Computed values

1. scheelite lutetium vanadate, (110) in-plane biaxial strain of -1.2%: r2SCAN-L energy relative to the unstrained cell 2.672 meV/atom, mean in-plane stress, positive in tension -2.716 GPa
2. Sr7PoBr12 (R-3): r2SCAN+rVV10 volume 40.5 Å³ per atom
3. FeMgIn3 (Pm-3m, No. 221): AM05 (remark: not the ground state; doubtful: it includes the strain energy of another functional's geometry) energy of formation 0.23 eV per atom
4. Mg2Zn3S5 (I-4m2, No. 119), fixed Mg2Zn3Se5 cell: optB86b-vdW calculated smallest direct gap 1.859 eV